DFT results

ScCu2Ga3 (P6/mmm) was studied in PET-OMAD-S (machine-learned potential), where its elastic stiffness constant C44 equals 49.38 GPa, its highest zone-center phonon frequency of the computed cell equals 296.9 cm-1, its polycrystalline Poisson's ratio ν (Hill average) equals 0.270, its polycrystalline longitudinal sound velocity equals 4.944 km/s, its polycrystalline transverse sound velocity equals 2.775 km/s and its Debye temperature ΘD from the average sound velocity equals 371.3 K. Within DFT-PBEsol, NbNiCuIn (F-43m) is found to have an elastic stiffness constant C44 of 86.81 GPa, a polycrystalline Poisson's ratio ν (Hill average) of 0.359, a polycrystalline longitudinal sound velocity of 5.095 km/s, a polycrystalline transverse sound velocity of 2.392 km/s and a Debye temperature ΘD from the average sound velocity of 327.8 K. Within SevenNet-0 (machine-learned potential), cesium hexafluorouranate(V) (R-3) is found to have an elastic stiffness constant C44 of 6.80 GPa, a polycrystalline Poisson's ratio ν (Hill average) of 0.252, a polycrystalline longitudinal sound velocity of 2.524 km/s, a polycrystalline transverse sound velocity of 1.452 km/s and a Debye temperature ΘD from the average sound velocity of 174.3 K. Within Stillinger-Weber (force field), ordered ZnS0.5Se0.25Te0.25 (I-4) is found to have an elastic stiffness constant C44 of 41.89 GPa, a polycrystalline Poisson's ratio ν (Hill average) of 0.313, a polycrystalline longitudinal sound velocity of 5.149 km/s, a polycrystalline transverse sound velocity of 2.687 km/s and a Debye temperature ΘD from the average sound velocity of 315.6 K. RbMnVF6 (P312) was studied in MACE-MPA-0 (machine-learned potential), where its elastic stiffness constant C44 equals 8.23 GPa, its polycrystalline Poisson's ratio ν (Hill average) equals 0.301, its polycrystalline longitudinal sound velocity equals 3.680 km/s, its polycrystalline transverse sound velocity equals 1.964 km/s and its Debye temperature ΘD from the average sound velocity equals 245.8 K. Ru3Ga (Pm-3m) (in the unit cell of Fe3Ga) was studied in DFT-PBEsol, where its elastic stiffness constant C44 equals 172.3 GPa, its polycrystalline Poisson's ratio ν (Hill average) equals 0.396, its polycrystalline longitudinal sound velocity equals 7.139 km/s, its polycrystalline transverse sound velocity equals 2.957 km/s and its Debye temperature ΘD from the average sound velocity equals 439.3 K. Within SevenNet-l3i5 (machine-learned potential), RuCoSi (P4/nmm) is found to have an elastic stiffness constant C44 of 53.96 GPa, a polycrystalline Poisson's ratio ν (Hill average) of 0.337, a polycrystalline longitudinal sound velocity of 5.220 km/s, a polycrystalline transverse sound velocity of 2.588 km/s and a Debye temperature ΘD from the average sound velocity of 372.8 K. Within DFT-r2SCAN, CdCr2GeO6 (R3) is found to have an elastic stiffness constant C44 of 94.94 GPa, a largest local magnetic moment (spin contribution) of 2.621 μ_B, a polycrystalline Poisson's ratio ν (Hill average) of 0.305, a polycrystalline longitudinal sound velocity of 7.385 km/s, a polycrystalline transverse sound velocity of 3.911 km/s and a Debye temperature ΘD from the average sound velocity of 596.3 K.